First-principles data

Compound & Space group & System & Theory & Remark & Result \\
\hline
NbW3S4Se4 & No. 44 & uniaxial strain ∥ [001]: +2% & GFN1-xTB (tight binding) & - & density of states within about 0.4 eV of the Fermi level 0.381 states/eV per atom; energy relative to the unstrained cell 3.427 meV/atom; uniaxial stress, positive in tension 2.998 GPa \\
Ti2P & No. 62 & - & AM05 & - & density of states within about 0.4 eV of the Fermi level 0.789 states/eV per atom \\
ScTe & P63/mmc & N substituting for Te (site 2 of 2), 1 in 16 & rev-vdW-DF2 & - & density of states within about 0.4 eV of the Fermi level 0.689 states/eV per atom \\
TaNb2Pd6Al3 & No. 65 & - & HSE06 & - & density of states within about 0.4 eV of the Fermi level 0.479 states/eV per atom; highest zone-centre vibration of the computed cell 330.0 cm⁻¹; energy of mixing from NbPd2Al and TaPd2Al in the P4/mmm structure -2.603 meV/atom \\
ScNi2Al3 & No. 194 & substitutional zinc on the nickel site (Zn_{Ni}), substituted fraction x = 1/16 & AM05 & - & density of states within about 0.4 eV of the Fermi level 0.436 states/eV per atom \\
MgLa2Rh3Ge4 & No. 115 & neutral rhodium vacancy (V_{Rh}) (5-fold site), 30-atom simulation cell & optB88-vdW & - & density of states within about 0.4 eV of the Fermi level 0.607 states/eV per atom \\
ScRu4Sn3 & No. 139 & substitutional aluminum on the tin site (Al_{Sn}) (site 2 of 2), substituted fraction x = 1/12 & r2SCAN & - & density of states within about 0.4 eV of the Fermi level 0.325 states/eV per atom \\
LaPtPdIn & No. 187 & substitutional nickel on the platinum site (Ni_{Pt}), substituted fraction x = 1/8 & WC & - & density of states within about 0.4 eV of the Fermi level 0.499 states/eV per atom \\
MoPt2Ag & No. 123 & neutral silver vacancy (V_{Ag}), 32-atom simulation cell & HSE12s & - & density of states within about 0.4 eV of the Fermi level 0.516 states/eV per atom \\
Ca6MgCd3In2 & I4mm & on the lattice of Ca6MgCd3Al2 & SOGGA & - & density of states within about 0.4 eV of the Fermi level 0.576 states/eV per atom \\
Nb2SnSiAs2 & No. 115 & (1,1) superlattice & MGGAC & - & density of states within about 0.4 eV of the Fermi level 0.254 states/eV per atom \\
Ta2MoN3 & No. 26 & neutral nitrogen vacancy (V_{N}) (next to 2 Mo and 3 Ta), 24-atom simulation cell & r2SCAN & - & density of states within about 0.4 eV of the Fermi level 0.387 states/eV per atom \\
Nb11Fe & No. 71 & - & r2SCAN & - & density of states within about 0.4 eV of the Fermi level 1.099 states/eV per atom \\
Pt4Pd4Bi & I4/mmm & neutral H interstitial, 27-atom cell & mTASK & - & density of states within about 0.4 eV of the Fermi level 0.834 states/eV per atom \\
Ba2Mg6Si2Ge & No. 46 & - & HSE06 & - & density of states within about 0.4 eV of the Fermi level 0.305 states/eV per atom \\
TaVB4 & No. 191 & (1,1) superlattice & HISS+SOC & - & density of states within about 0.4 eV of the Fermi level 0.279 states/eV per atom \\
δ-AuSn & - & - & r2SCAN+rVV10 & - & density of states within about 0.4 eV of the Fermi level 0.316 states/eV per atom \\
BaSrMg2Co2Ga4 & No. 123 & (1,1) superlattice & HSE06 & - & density of states within about 0.4 eV of the Fermi level 0.479 states/eV per atom \\
Ca2Pt4NiGe3 & No. 115 & neutral carbon at an interstitial site (C_{i}), 30-atom simulation cell & r2SCAN & - & density of states within about 0.4 eV of the Fermi level 0.520 states/eV per atom \\
In7Sn5 & No. 25 & substitutional cadmium on the tin site (Cd_{Sn}) (next to 6 In and 6 Sn), substituted fraction x = 1/15 & SG4 & - & density of states within about 0.4 eV of the Fermi level 0.457 states/eV per atom \\
Ca2AgIn5 & No. 139 & neutral indium on the silver site (In_{Ag}), 32-atom simulation cell & r2SCAN & - & density of states within about 0.4 eV of the Fermi level 0.427 states/eV per atom \\
Nb7Ni & No. 166 & - & optPBE-vdW & - & density of states within about 0.4 eV of the Fermi level 1.007 states/eV per atom \\
La2IrPd3Ga4 & P-4m2 & neutral Pd-on-La antisite, 30-atom cell & PBEsol & - & density of states within about 0.4 eV of the Fermi level 0.559 states/eV per atom \\
L12 TiPt3 & No. 221 & substitutional niobium on the titanium site (Nb_{Ti}), substituted fraction x = 1/8 & PBEsol & - & density of states within about 0.4 eV of the Fermi level 0.916 states/eV per atom \\
K2TaSnO6 & No. 225 & substitutional germanium on the tin site (Ge_{Sn}), substituted fraction x = 1/4 & PBEsol & - & density of states within about 0.4 eV of the Fermi level 0.474 states/eV per atom \\
AgInTe2 & No. 31 & - & r2SCAN+rVV10 & - & density of states within about 0.4 eV of the Fermi level 0.065 states/eV per atom \\
Ba4HfRu3O12 & No. 166 & - & N12 & - & density of states within about 0.4 eV of the Fermi level 0.445 states/eV per atom; spin polarisation near the Fermi level -26.00 %; largest spin moment on one atom 0.979 μB \\
Sc4Pd3Zn & No. 123 & - & r2SCAN & - & density of states within about 0.4 eV of the Fermi level 0.652 states/eV per atom \\
Ca2FeN2 & No. 12 & - & vdW-DF & not the ground state & density of states within about 0.4 eV of the Fermi level 0.337 states/eV per atom; spin polarisation near the Fermi level 0.12 %; largest spin moment on one atom 1.611 μB \\
Ba3FeBi2O9 & No. 164 & shear strain of +6.75% between the [11-20] and [1-100] directions & HSE06 & - & density of states within about 0.4 eV of the Fermi level 0.061 states/eV per atom; spin polarisation near the Fermi level -38.33 %; largest spin moment on one atom 4.072 μB; energy relative to the unstrained cell 15.73 meV/atom; shear stress 5.044 GPa \\
Ir6Zn3ZrAl2 & No. 71 & - & PBEsol & - & density of states within about 0.4 eV of the Fermi level 0.240 states/eV per atom; shear modulus (Hill average) 107.6 GPa; Young's modulus (Hill average) 280.4 GPa; highest zone-centre vibration of the computed cell 329.9 cm⁻¹; energy of mixing from Ir2ZnAl and Ir2ZnZr in the Fm-3m structure -8.098 meV/atom; Poisson's ratio (Hill average) 0.303 \\
FePt6Ni & No. 123 & - & mBEEF & - & density of states within about 0.4 eV of the Fermi level 0.894 states/eV per atom; spin polarisation near the Fermi level -16.30 %; largest spin moment on one atom 3.527 μB \\